First-principles data

Crystal; Space group; Theory; Remark; Result
Sr4SnS5; No. 139; r²SCAN; -; calculated E_gap 0.9 eV
SrRuB; No. 129; r²SCAN; -; "superconducting Tc (mu* = 0.10) 0.24 K; superconducting Tc (mu* = 0.16) 0.00 K"
VMoIr6; P-6m2; r²SCAN; -; "average Bader volume of V 8.5 Å³; average Bader volume of Mo 11.3 Å³; average Bader volume of Ir 15.5 Å³"
DyB2C2; No. 127; r²SCAN; -; "average Bader volume of Dy 14.4 Å³; average Bader volume of B 3.5 Å³; average Bader volume of C 14.6 Å³"
Mg4AgGa5; No. 123; r²SCAN; -; "average Bader volume of Mg 6.6 Å³; average Bader volume of Ag 18.2 Å³; average Bader volume of Ga 27.0 Å³"
InSeS; No. 14; r²SCAN+SOC; -; S (undoped, 900 K) -376 uV/K
Cu3Ge; No. 139; r²SCAN; -; (ρλ)_max (worst transport axis) 11.5 ×10⁻¹⁶ Ω m²
NiAs-type ScTe; -; PET-OMat-S (machine-learned potential); -; "arithmetic mean of the Voigt and Reuss shear moduli 31.53 GPa; E_VRH 81.35 GPa; elastic stiffness constant C11 88.70 GPa; elastic stiffness constant C12 38.90 GPa; elastic stiffness constant C13 59.13 GPa; elastic stiffness constant C33 100.5 GPa"
CaCuV2O7; No. 13; r²SCAN; -; K0 81 GPa
Mg7In12Sn; No. 148; r²SCAN; -; g(EF) 0.42 per eV per atom
FePbO3; No. 148; HSE03; doubtful: the run may have ended in a false, metastable or unconverged electronic or spin state; magnetization M 0.4 Bohr magnetons per atom
Pnma Co2Si(100) on F-43m AlP(110); -; r²SCAN+rVV10; -; "shortest nearest-neighbour distance across the interface 2.11 angstrom; interface dipole barrier -0.87 eV"